Calculated properties

formula; space group; case; theory; remark; result
CaS3O10; P2_1/c, monoclinic; Ca vacancy; r²SCAN with HSE06 band edges; further charges may be stable; "zero-phonon line (ZPL) for electron capture at q = -1 4.41 eV; d_FC (electron capture, initial charge state -1) 1.47 eV; mean phonon energy ħω for electron capture at q = -1 96 meV; lower limit on the Huang–Rhys factor for electron capture by a center of charge -1 15.4; classical barrier for nonradiative electron capture in the -1 charge state 1.48 eV; photoluminescence peak energy for radiative recombination of a conduction-band electron with the defect in charge state -1 2.95 eV"
YAl3N4; Cm, monoclinic; -; r²SCAN; -; "optical permittivity ε_opt 5.02; ionic permittivity 5.31; refraction index 2.24; birefringence Δn 0.074; R (below E_g) 0.146; electronic polarizability α_e 13.4 Å³ per formula unit"
Sr4PtIn; C2/c, monoclinic; -; r²SCAN; -; "average atomic basin volume of strontium from Bader analysis 26.3 Å^3; average atomic basin volume of platinum from Bader analysis 42.3 Å^3; average atomic basin volume of indium from Bader analysis 75.9 Å^3"
Cu2FeAsO6; P1; at 300 K; r²SCAN+U; -; "phonon thermal conductivity 6.3 W/(m·K); isotopically pure lattice thermal conductivity 6.3 W/(m·K); polycrystalline lattice thermal conductivity (100 nm grain size) 4.5 W/(m·K); thermal diffusivity of the lattice 1.9 mm²/s; isochoric heat capacity Cv 3.23 MJ/(m³ K); heat-capacity-weighted anharmonic phonon linewidth as a percentage of frequency 2.3"
Mg2Sc2Zn; I4/mmm, tetragonal; -; HSE06; -; mean atomic volume 21.4 Å³ per atom
Li2FeCrO4; C2/m, monoclinic; -; HSE06; the magnetic order is undecided; "maximum local magnetic moment 4.01 Bohr magnetons; magnetization 0.33 T; ferromagnetic stabilization energy relative to the lowest competing magnetic order -40 meV per magnetic atom"
AuCu3-type YSn3; Pm-3m; -; PBEsol+U; -; "average DOS within approximately ±0.2 eV of the Fermi level 0.552 states/eV per atom; mean Fermi velocity ⟨v_F⟩ 7.346 10⁵ m/s"
BaLa4In5; P4/mmm, tetragonal; -; r²SCAN; -; "real part of the relative permittivity at 633 nm -4.4; imaginary permittivity ε″ at 633 nm 22"
In6Ga2TeSe7; -; neutral In vacancy (site 3 of 6) in a sheet, calculated in a cell of 32 atoms; r²SCAN+D3(BJ); -; electron work function 5.66 eV
CuAu-I ordered InGaAs2; P-4m2, tetragonal; conduction electrons; r²SCAN+SOC; The undoped crystal's own electrons and holes change the coefficient by 10 μV/K or more up to 10¹⁸ per cm³ at 900 K, and the second set's often at heavier doping and lower temperature too. Those values hang on the gap, and on giving electrons and holes the same relaxation time. r2SCAN usually makes a gap too narrow. HSE06 gives these bands a gap of 0.59 eV; maximum S²σ/τ at 600 K for abs(S) ≥ 100 μV/K 1.8 ×10¹⁰ W/(m K² s)
Al4Sb3As; P-43m, cubic; T = 300 K; r²SCAN+rVV10; -; "median free path of the heat carriers 410 nm; median phonon group velocity (heat-carrying modes) 2.3 km s⁻¹; median phonon lifetime (heat-carrying modes) 140 ps"
LiFeC2O6; R-3, rhombohedral; -; r²SCAN; not the ground state; magnetic moment per atom 0.50 μ_B/atom
BaCuBr5; C2/c, monoclinic; -; r²SCAN+rVV10; -; "effective hole mass 8° away from the [10−1] direction 0.42 m₀; m*_h,b 1.6 m₀; effective hole mass 4° away from the [101] direction 2.8 m₀"
Ca3AsBr3; Pm-3m, cubic; -; LDA; -; ε_s 11.1
Ti3Pt3Al2; P6_3/mcm, hexagonal; -; r²SCAN; -; E_form -0.97 eV atom⁻¹
Mg3VIr4; R-3m, rhombohedral; -; SevenNet-0 (machine-learned potential); without LO-TO splitting; ω_max(Γ) 320 1/cm
SnInWOx glass (Sn:In:W = 44:36:20); -; -; r²SCAN+rVV10; "a learned potential made the glass; this method failed its lab check; its conductivities tend to be low"; "Allen-Feldman thermal conductivity at 100 K 0.386 W/(m·K); Allen-Feldman thermal conductivity at 150 K 0.504 W/(m·K); Allen-Feldman thermal conductivity at 200 K 0.584 W/(m·K); Allen-Feldman thermal conductivity at 250 K 0.640 W/(m·K); Allen-Feldman thermal conductivity at 400 K 0.730 W/(m·K); Allen-Feldman thermal conductivity at 500 K 0.758 W/(m·K)"
YAg(CO3)2; C2/c, monoclinic; -; GW (G0W0@r²SCAN); -; "calculated minimum vertical gap between the valence and conduction bands 6.01 eV; quasi-particle pole strength at the valence band top 0.79; quasiparticle weight at the conduction band minimum 0.84; calculated SOC-corrected band gap 5.98 eV; calculated direct gap E_g,dir with spin-orbit coupling included 5.98 eV"
PdAu2Sn3; R-3c; -; r²SCAN; -; "L* value 90; a* (CIELAB colour) -2; CIELAB b* 5; colour coordinate C* (CIELAB) 6"
tetragonal rutile stannic oxide; -; Ni dopant on a Sn site; HSE06; -; "E(2+/0) - E_VBM 0.32 eV; E_CBM - E(2+/0) 2.52 eV; E(0/−) - E_VBM 1.32 eV; E_CBM - E(0/−) 1.52 eV; E(−/2−) - E_VBM 1.87 eV; E_CBM - E(−/2−) 0.97 eV"
Mg2Rh4GaSn; P4/mmm, tetragonal; -; r²SCAN; -; "total e–ph coupling constant 0.07; percentage of the electron-phonon coupling constant λ from the three lowest branches 24 %; superconducting critical temperature T_c 0.00 K; anisotropic superconducting transition temperature 0.00 K; phonon-enhanced Sommerfeld coefficient 4.6 mJ/(K² mol of formula units); electronic density of states N(E_F) for both spin directions 0.23 per eV per atom"
KAlGeO4; I-4, tetragonal; -; PBEsol+D3(BJ); -; mean atomic volume 15.7 Å³ per atom
Mg3Pt6CoNi2; C2/m, monoclinic; -; PBEsol+SOC; -; magnetic moment per atom 0.29 μ_B/atom
HfPdCuIn; F-43m; +4.5% biaxial strain in the (110) plane; HSE03; without LO-TO splitting; ω_max(Γ) 167 1/cm